DFT results

At the DFT-r2SCAN level, Ho (space group Fm-3m) shows an interband ε2 (0.5 eV) of 34, an interband ε2 (0.75 eV) of 30, an interband ε2 (1 eV) of 25, an interband ε2 (1.25 eV) of 25, an interband ε2 (1.5 eV) of 23 and an interband ε2 (2 eV) of 17.

According to DFT-r2SCAN, Ba3Pd2Ga2 (space group Immm) has an interband ε2 (3 eV) of 6.9 and an interband ε2 (5 eV) of 4.1.

At the r2SCAN+rVV10 level, PdPtTe4 (space group P2/m) shows an interband ε2 (3 eV) of 8.1 and an interband ε2 (5 eV) of 4.8.

According to DFT-r2SCAN, Ca2Pd3Ge4Si (space group P-4m2) has an interband ε2 (3 eV) of 12 and an interband ε2 (5 eV) of 7.6.

According to DFT-r2SCAN, Hf3IrSi3 (space group C2/m) has an interband ε2 (3 eV) of 16 and an interband ε2 (5 eV) of 11.

At the DFT-r2SCAN level, NiRhPt6 (space group P4/mmm) shows an interband ε2 (3 eV) of 11 and an interband ε2 (5 eV) of 4.6.

According to DFT-r2SCAN, Ti2CuN (space group Cmcm) has an interband ε2 (0.5 eV) of 53, an interband ε2 (0.75 eV) of 48, an interband ε2 (1 eV) of 37, an interband ε2 (1.25 eV) of 32, an interband ε2 (1.5 eV) of 28 and an interband ε2 (2 eV) of 19.

According to DFT-r2SCAN, Y2Au3ZnAl4 (space group P-4m2) has an interband ε2 (0.5 eV) of 55, an interband ε2 (0.75 eV) of 32, an interband ε2 (1 eV) of 22, an interband ε2 (1.25 eV) of 20, an interband ε2 (1.5 eV) of 18 and an interband ε2 (2 eV) of 8.8.

According to DFT-r2SCAN, ZrTi2 (space group Cmcm) has an interband ε2 (3 eV) of 16 and an interband ε2 (5 eV) of 6.9.

According to DFT-r2SCAN, Ta4Nb3Zn (space group P4/mmm) has an interband ε2 (3 eV) of 17 and an interband ε2 (5 eV) of 16.

At the r2SCAN+rVV10 level, Sn3Bi (space group Immm) shows an interband ε2 (0.5 eV) of 143, an interband ε2 (0.75 eV) of 56, an interband ε2 (1 eV) of 39, an interband ε2 (1.25 eV) of 59, an interband ε2 (1.5 eV) of 32 and an interband ε2 (2 eV) of 18.

At the DFT-r2SCAN level, BaZnAl (space group P-6m2) shows an interband ε2 (3 eV) of 6.7 and an interband ε2 (5 eV) of 5.4.

At the DFT-r2SCAN level, Ti5CO2N2 (space group R-3m) shows an interband ε2 (0.5 eV) of 85, an interband ε2 (0.75 eV) of 28, an interband ε2 (1 eV) of 17, an interband ε2 (1.25 eV) of 25, an interband ε2 (1.5 eV) of 12 and an interband ε2 (2 eV) of 5.2.

At the DFT-r2SCAN level, Y3ZnAl2 (space group P4/mmm) shows an interband ε2 (0.5 eV) of 16, an interband ε2 (0.75 eV) of 13, an interband ε2 (1 eV) of 12, an interband ε2 (1.25 eV) of 25, an interband ε2 (1.5 eV) of 36 and an interband ε2 (2 eV) of 28.

According to r2SCAN+rVV10, BaCaZn (space group P4/nmm) has an interband ε2 (0.5 eV) of 51, an interband ε2 (0.75 eV) of 34, an interband ε2 (1 eV) of 25, an interband ε2 (1.25 eV) of 24, an interband ε2 (1.5 eV) of 22 and an interband ε2 (2 eV) of 9.5.

At the DFT-r2SCAN level, Ti2Ni2Rh2GaAl (space group P-4m2) shows an interband ε2 (0.5 eV) of 42, an interband ε2 (0.75 eV) of 29, an interband ε2 (1 eV) of 28, an interband ε2 (1.25 eV) of 26, an interband ε2 (1.5 eV) of 28 and an interband ε2 (2 eV) of 22.